Simulation summary

When Ba2RhNbO6 (space group Fm-3m) is calculated with r²SCAN, the total magnetic moment per formula unit is 0.00 μB.